First-principles data

| crystal | space group | system | method | remark | result | experiment |
|---|---|---|---|---|---|---|
| CaPtOF₂ | P3̄m1, No. 164 | - | r²SCAN | - | density 6.70 g/cm³; energy above competing phases 306 meV/atom; cohesive energy 4.91 eV/atom; states at Fermi level 0.26 per eV per atom | - |
| hexagonal GaP | - | - | r²SCAN+SOC | - | undoped Seebeck coefficient with scattering by density of states (900 K) 279 μV/K | - |
| InTa(PO₄)₂(SO₄) | Cc, No. 9 | In_Ta, in the growth that favours it most | r²SCAN with HSE06 band edges | further charges may be stable | formation energy with Fermi level at valence band top (charge -1) 3.48 eV; formation energy with Fermi level at valence band top (charge -2) 5.77 eV | - |
| TbCd₃ | Cmcm, No. 63 | - | r²SCAN | - | colour CIELAB (L*) 81; colour CIELAB (a*) 1; colour CIELAB (b*) 6; colour CIELAB (C*) 7 | - |
| MnNiP₄ | P2/m, No. 10 | - | r²SCAN | - | elastic constant (C11) 379 GPa; elastic constant (C12) 133 GPa; elastic constant (C13) 70.9 GPa; elastic constant (C22) 241 GPa; elastic constant (C23) 49.4 GPa; elastic constant (C33) 430 GPa | - |
| Ba3CdTa2O9 | P-3m1 | O vacancy, site 6i at 0.18 0.82 0.69, in the growth that favours it most | r²SCAN with HSE06 band edges | further charges may be stable | formation energy with Fermi level in mid gap 0.30 eV | - |
| RbSr₂CoO₄ | Cmcm, No. 63 | - | HSE | - | calculated least direct gap 3.11 eV | - |
| IrCu47Sn16 | Cm | - | r²SCAN | - | density 9.35 g/cm³; energy above competing phases 40 meV/atom; cohesive energy 3.76 eV/atom; states at Fermi level 0.28 per eV per atom | - |
| Zr₂Pt₂GaAl | P6̄m2, No. 187 | - | SG4 | - | formation energy -1.0 eV per atom | - |
| AuCaBi | F4̄3m, No. 216 | - | HSEsol | - | density of states within about 0.4 eV of the Fermi level 0.074 states/eV per atom | - |
| MgCo₂Al₉ | P6/mmm, No. 191 | - | r²SCAN | - | interband ε2 (3 eV) 24; interband ε2 (5 eV) 5.4 | - |
| beta-CaP₂O₆ | - | - | r²SCAN | - | energy above hull 0.0 meV/atom; cohesive energy 5.60 eV/atom; density 2.86 g/cm³ | density 2.872 g/cm³ (monoclinic, crystalline polyphosphate fibre) |
| Ag₂CuPS₄ | I4̄, No. 82 | - | r²SCAN | - | elastic constant (C16) -1.4 GPa | - |
| CaLaPdGa | F4̄3m, No. 216 | - | r²SCAN | - | unscreened plasma energy of free electrons 4.30 eV; lowest plasmon 11.00 eV; sunlight absorbed by an opaque piece 44 %; daylight through a 10 nm film 27 %; mean interband ε2 from 800 to 2500 nm 17 | - |
| AcMnIO₆ | P312, No. 149 | - | r²SCAN | - | electrons per atom (filled shells, Mn 3d) 5.2; band centre from the valence band top (filled shells, Mn 3d) -1.90 eV; electrons per atom (filled shells, Ac 6d) 0.9; band centre from the valence band top (filled shells, Ac 6d) -4.97 eV; electrons per atom (filled shells, Ac 5f) 0.4; band centre from the valence band top (filled shells, Ac 5f) -4.36 eV | - |
| In₃GaP₃Sb | Amm2, No. 38 | - | SOGGA11 | doubtful: the gap is so narrow that the bands may be crossed or inverted | calculated smallest direct gap 0.078 eV | - |
| WO₃ | P2₁2₁2₁, No. 19 | (010) slab, terminated by a half layer of WO, with O beneath | r²SCAN | - | surface energy 0.6 J/m² | - |
| SrVF₆ | P1̄, No. 2 | - | r²SCAN+U | - | energy above hull 0.0 meV/atom; density 4.19 g/cm³ | - |
| TeO₃ | Cmcm, No. 63 | - | r²SCAN+rVV10 | - | calculated least direct gap 2.08 eV | - |
| GdZrSb | I4/mmm, No. 139 | - | r²SCAN+rVV10 | - | site moments (Gd) 7.30 μB; site moments (Zr) 0.06 μB; site moments (Sb) -0.06 μB | - |
| Sr₂Sn₂V₄WMoO₂₂ | P1, No. 1 | - | r²SCAN | - | shear modulus 32 GPa; Young's modulus 82 GPa | - |
| Tl₃Hg₂PaSe₆ | C2/m, No. 12 | - | r²SCAN+rVV10 | - | field gradient Vzz (Pa) -20.6 ×10²¹ V/m² | - |
| Ga₂TeS₄ | I4/m, No. 87 | N_S, in the growth that favours it most | r²SCAN+rVV10 with HSE06 band edges | further charges may be stable | formation energy with Fermi level at valence band top (charge +1) 3.25 eV; formation energy with Fermi level at valence band top (charge 0) 3.15 eV; formation energy with Fermi level at valence band top (charge -1) 3.83 eV | - |
| Co₂Ni₃ | I4/mmm, No. 139 | - | r²SCAN | metallic, and in good metals electrons carry most of the heat | bulk over shear modulus 2.34; longitudinal sound speed 6.17 km/s; transverse sound speed 3.22 km/s; mean sound speed 3.60 km/s; Debye temperature 488 K; minimum lattice thermal conductivity 1.5 W/(m K) | - |